α-GeTe (R3m, #160), I<sub>Te</sub> by hybrid DFT (HSE06) (remark: further charges may be stable) -> (1+/0) CTL above the VBM 0.73 eV, donor ionization energy (1+/0) 0.00 eV
cubic O<sub>3</sub>Y<sub>2</sub> (Ia-3, #206), Ca<sub>Y</sub>–H<sub>i</sub> complex by PBE0 -> (1+/0) CTL above the VBM 0.77 eV, (0/2-) CTL above the VBM 4.25 eV
B<sub>6</sub>O<sub>18</sub>RhSr<sub>6</sub>Y (R-3, #148), N<sub>O</sub>, Wyck. 18f, x/a = 0.04, y/b = 0.16, z/c = 0.39 by hybrid DFT (HSE06) -> acceptor ionization energy (0/1-) 2.35 eV, (0/1-) CTL below the CBM 2.05 eV
BSe<sub>3</sub>Tl<sub>3</sub> (P2<sub>1</sub>/m, #11), N<sub>Se</sub>, 4f position, fractional coordinates 0.25, 0.58, 0.17 by r2SCAN+rVV10 with HSE06 band edges -> (1+/1-) CTL above the VBM 0.21 eV, (1+/1-) CTL below the CBM 1.02 eV
β-HNSr, Ba<sub>Sr</sub> by r2SCAN with HSE06 band edges -> (1+/0) CTL above the VBM 0.23 eV, donor ionization energy (1+/0) 2.95 eV
AgDy₃GeS₇ (P6₃, #173), Dy-on-Ge antisite by r2SCAN with HSE06 band edges (remark: further charges may be stable; 4f levels left out) -> (1+/1-) CTL above the VBM 0.36 eV, (1+/1-) CTL below the CBM 2.56 eV
Au<sub>2</sub>BaP<sub>4</sub> (Fddd, #70), S<sub>P</sub> by hybrid DFT (HSE06) -> (1+/0) CTL above the VBM 0.67 eV, donor ionization energy (1+/0) 0.01 eV
half-Heusler BiPdY, Sn<sub>Bi</sub> by r2SCAN with HSE06 band edges (remark: Its formation energy is below zero at every Fermi level, so either the crystal takes up this defect in bulk, or a competing phase that would limit it isn't listed) -> acceptor ionization energy (0/1-) 0.01 eV, (0/1-) CTL below the CBM 0.30 eV
CuLuS<sub>3</sub>Sr (Cmcm, #63), Lu<sub>Sr</sub> by r2SCAN with HSE06 band edges -> (1+/0) CTL above the VBM 2.23 eV, donor ionization energy (1+/0) 0.04 eV
wurtzite GaN (P63mc), Li on Ga's site next to Si on Ga's site by DFT (r2SCAN) -> (1+/0) CTL above the VBM -0.06 eV, acceptor ionization energy (0/1-) 0.35 eV
SrSiN2 (P21/c), Al on Si's site by r2SCAN with HSE06 band edges (remark: further charges may be stable) -> acceptor ionization energy (0/1-) 0.59 eV, (0/1-) CTL below the CBM 3.48 eV
ordered Mg<sub>0.125</sub>Cd<sub>0.875</sub>Te (F-43m, #216), Cd<sub>Te</sub>, reduced coordinates (0.62, 0.62, 0.62), position 16e by DD-RSH-CAM -> (2+/1+) CTL above the VBM 1.32 eV, (2+/1+) CTL below the CBM 0.87 eV, (1+/0) CTL above the VBM 1.44 eV, donor ionization energy (1+/0) 0.76 eV, acceptor ionization energy (0/1-) 1.98 eV, (0/1-) CTL below the CBM 0.21 eV
ordered Ga<sub>0.875</sub>Al<sub>0.125</sub>P (F-43m, #216), O<sub>P</sub>, reduced coordinates (0.38, 0.38, 0.38), position 16e by r2SCAN with HSE06 band edges -> (1+/0) CTL above the VBM 1.17 eV, donor ionization energy (1+/0) 1.10 eV, acceptor ionization energy (0/1-) 1.50 eV, (0/1-) CTL below the CBM 0.77 eV
AgCu<sub>2</sub>Se<sub>4</sub>Ta (P-42m, #111), V<sub>Ta</sub> by r2SCAN+rVV10 with HSE06 band edges -> (2-/3-) CTL above the VBM 2.09 eV, (2-/3-) CTL below the CBM 0.22 eV
amorphous TeO2, interstitial Cl, mean over sites by hybrid DFT (HSE06) (remark: this method failed its lab check; a learned potential made the glass) -> acceptor ionization energy (0/1-) 0.58 eV, (0/1-) CTL below the CBM 3.34 eV
β-Ga<sub>2</sub>O<sub>3</sub>, F<sub>i</sub> by DD-RSH-CAM -> (3+/2+) CTL above the VBM 1.43 eV, (3+/2+) CTL below the CBM 4.30 eV, (2+/1+) CTL above the VBM 2.19 eV, (2+/1+) CTL below the CBM 3.54 eV, (1+/1-) CTL above the VBM 3.01 eV, (1+/1-) CTL below the CBM 2.72 eV
Be<sub>2</sub>CdSe<sub>3</sub> (Fdd2, #43), Se<sub>i</sub> by r2SCAN with HSE06 band edges -> (2+/1+) CTL above the VBM 0.30 eV, (2+/1+) CTL below the CBM 3.04 eV, (1+/0) CTL above the VBM 0.58 eV, donor ionization energy (1+/0) 2.76 eV, (0/2-) CTL above the VBM 2.46 eV, (0/2-) CTL below the CBM 0.88 eV
KPt<sub>2</sub>S<sub>3</sub> (R-3m, #166), V<sub>S</sub> by DD-RSH-CAM -> (1-/2-) CTL above the VBM 2.47 eV, (1-/2-) CTL below the CBM 0.03 eV
AlLi<sub>5</sub>O<sub>4</sub> (Pbca, #61), Al<sub>Li</sub>, Wyck. 8c, x/a = 0.1, y/b = 0.14, z/c = 0.13 by r2SCAN with HSE06 band edges (remark: further charges may be stable) -> (2+/1+) CTL above the VBM 5.01 eV, (2+/1+) CTL below the CBM 1.62 eV, (1+/0) CTL above the VBM 5.59 eV, donor ionization energy (1+/0) 1.03 eV
AsLaSeSr (R3m, #160), Zr<sub>La</sub> by DD-RSH-CAM -> (1+/0) CTL above the VBM 1.45 eV, donor ionization energy (1+/0) 0.02 eV
CaGeO<sub>3</sub> (P-1, #2), Sb<sub>Ge</sub>, Wyckoff position 2i (0.15, 0.91, 0.22) by r2SCAN with HSE06 band edges (remark: further charges may be stable) -> (1+/1-) CTL above the VBM 3.58 eV, (1+/1-) CTL below the CBM 1.65 eV
In<sub>2</sub>O<sub>9</sub>Sc<sub>4</sub> (P-3c1, #165), Mg<sub>In</sub> by DD-RSH-CAM (remark: further charges may be stable) -> acceptor ionization energy (0/1-) 1.70 eV, (0/1-) CTL below the CBM 4.81 eV
M-type HoO<sub>4</sub>Ta, Co<sub>Ta</sub> by r2SCAN with HSE06 band edges (remark: 4f levels left out) -> acceptor ionization energy (0/1-) 1.35 eV, (0/1-) CTL below the CBM 4.36 eV
ferroelectric LiO<sub>3</sub>Ta, Ta<sub>Li</sub> by hybrid DFT (HSE06) -> (4+/2+) CTL above the VBM 4.36 eV, (4+/2+) CTL below the CBM 1.04 eV